DFT results

Sn3SbO4F3 in R3 | WC | orientationally averaged effective hole mass (harmonic average): 1.770 m_0
Cs2PbCl6 in P-3m1 | PBEsol (remark: doubtful) | orientationally averaged effective hole mass (harmonic average): 2.295 m_0
RbIrS2 in P-3m1 | r2SCAN | orientationally averaged effective hole mass (harmonic average): 0.950 m_0
Cs2HfCl4Br2 in I4/mmm | TM (remark: doubtful) | orientationally averaged effective hole mass (harmonic average): 1.384 m_0
C22H12Se4 in P-1 | vdW-DF2 (remark: doubtful) | orientationally averaged effective hole mass (harmonic average): 2.524 m_0
Li2BaSiO4 in I-42m, +2% (100) biaxial strain | r²SCAN+rVV10 (remark: doubtful) | orientationally averaged effective hole mass (harmonic average): 1.273 m_0
CaBi2ZrO6 in R-3 | optB88-vdW (remark: doubtful) | orientationally averaged effective hole mass (harmonic average): 1.483 m_0
CsAuBr2 in P4/nmm | mTASK | orientationally averaged effective hole mass (harmonic average): 1.364 m_0
CsTlCuAgBr3Cl in P1 | r²SCAN+SOC | orientationally averaged effective hole mass (harmonic average): 1.695 m_0 | enthalpy of mixing ΔH_mix from the P1 end members CsTlCu2Br3Cl and CsTlAg2Br3Cl: -5.636 meV atom⁻¹
Fr3TeSe in P-6 | r²SCAN+rVV10 | orientationally averaged effective hole mass (harmonic average): 1.135 m_0
Cd5MgSTe5 in Pmm2 | PBEsol+U | orientationally averaged effective hole mass (harmonic average): 0.193 m_0
ZrS2 in P63mc, +0.5% biaxial strain in the (0001) plane | rev-vdW-DF2 | orientationally averaged effective hole mass (harmonic average): 0.781 m_0 | ΔE vs. the undeformed cell: 0.485 meV atom⁻¹ | mean in-plane stress (negative in compression): 0.762 GPa
wolframite-type NiWO4 | PBEsol (remark: doubtful) | orientationally averaged effective hole mass (harmonic average): 1.593 m_0
LaH2Cl in R-3m | r²SCAN+D3(BJ) | orientationally averaged effective hole mass (harmonic average): 0.505 m_0 | Voigt–Reuss–Hill shear modulus: 22.13 GPa | aggregate Young's modulus Y (VRH): 55.13 GPa | single-crystal elastic constant C11: 118.7 GPa | single-crystal elastic constant C12: 32.69 GPa
YSc3O6 in R-3 | MS-B86bl (remark: doubtful) | orientationally averaged effective hole mass (harmonic average): 2.229 m_0
SrHOF in P63mc | r2SCAN (remark: doubtful: two programs disagree under PBEsol) | orientationally averaged effective hole mass (harmonic average): 5.672 m_0
pyrite-type GeN2, uniaxial [111] strain of -2% | r2SCAN (remark: doubtful) | orientationally averaged effective hole mass (harmonic average): 0.491 m_0
K2CoO2F in P-3m1 | r2SCAN (remark: doubtful) | orientationally averaged effective hole mass (harmonic average): 6.830 m_0
MgTlInZnF6 in F-43m | HSE06 (remark: doubtful) | orientationally averaged effective hole mass (harmonic average): 1.243 m_0
InSbCl6 in C2/m | PBEsol | orientationally averaged effective hole mass (harmonic average): 1.057 m_0
AgIn2BiI6 in R3 | r2SCAN | orientationally averaged effective hole mass (harmonic average): 1.099 m_0
W2Se3Te in P2/m | r²SCAN+D3(BJ) | orientationally averaged effective hole mass (harmonic average): 0.949 m_0
Na2SnI4 in Cmmm | WC (remark: doubtful) | orientationally averaged effective hole mass (harmonic average): 0.956 m_0
AsSeCl in P21/m | TASK | orientationally averaged effective hole mass (harmonic average): 1.857 m_0
Nb2O5 in C2/m, strained +3.38% in shear between [100] and [010] | r2SCAN | orientationally averaged effective hole mass (harmonic average): 1.208 m_0 | ΔE vs. the undeformed cell: 2.275 meV atom⁻¹ | shear stress: 1.261 GPa
Mg2Al2Se3Te2 in P-3m1, sheet, 1 layer | LDA | orientationally averaged effective hole mass (harmonic average): 0.593 m_0
ZrAuAl in F-43m | OFR2 | orientationally averaged effective hole mass (harmonic average): 0.299 m_0
Pb3SnMgTe5 in R3m | PBEsol | orientationally averaged effective hole mass (harmonic average): 0.116 m_0
SrBi2O4 in C2/m, 3 GPa | LDA (remark: doubtful) | orientationally averaged effective hole mass (harmonic average): 1.553 m_0
La2SiO5 in C2/c, ε_biax = +3% in the (001) plane, all other strains zero | r2SCAN (remark: doubtful) | orientationally averaged effective hole mass (harmonic average): 2.565 m_0
Cd4BeS4Se in R3m | r2SCAN | orientationally averaged effective hole mass (harmonic average): 0.429 m_0
SrMgPF in P4/nmm | r²SCAN+rVV10 (remark: doubtful) | orientationally averaged effective hole mass (harmonic average): 0.654 m_0